Ag5Ni3 (Amm2) was studied in r²SCAN, where its mean atomic volume equals 14.8 A^3/atom.
InCl (indium(I) chloride) (Cmcm, No. 63) was studied in HSE06, where its calculated Eg^dir equals 1.57 eV and its calculated SOC-corrected band gap equals 1.42 eV.
Within r²SCAN, Hf2Au2Zn15 (R-3m) is found to have a ηQ(Hf) of 0.00.
Within r2SCAN+rVV10, Hg2GePo4 (I-4, No. 82) is found to have a mean Hg Bader volume of 31.4 Å^3, a mean Ge Bader volume of 23.8 Å^3 and a mean Po Bader volume of 39.9 Å^3.
Ba2RhNbO6 (Fm-3m, No. 225) (at 300 K) was studied in r²SCAN, where its median MFP of heat-carrying phonons equals 56 nm, its median group speed of heat-conducting phonon modes equals 3.1 km s⁻¹ and its median relaxation time of heat-carrying phonons equals 11 ps.
LaNiAu2 (Cmcm, No. 63) was studied in r²SCAN, where its optical absorption per unit volume of a small spherical particle in water between 400 and 700 nm equals 19 μm²/μm³ and its optical absorption per unit volume of a small spherical particle in water between 700 and 1350 nm equals 6.1 μm²/μm³.
TiPt12In3 (P4/mmm, No. 123) was studied in r²SCAN, where its reflectance at 450 nm equals 60 %, its reflectance at 550 nm equals 66 %, its reflectance at 633 nm equals 65 % and its reflectance at 650 nm equals 64 %.
Within r2SCAN+rVV10 with HSE06 band edges, a praseodymium antisite on the erbium site (Pr_Er) in PrErH2Cl4 (P-6m2, No. 187) (in equilibrium with the phases into which the crystal would decompose) (remark: Its formation energy is below zero at every Fermi level, so either the crystal takes up this defect in bulk, or a competing phase that would limit it isn't listed) is found to have an energy of formation for net charge 0 with the electron chemical potential at the VBM of -0.19 eV.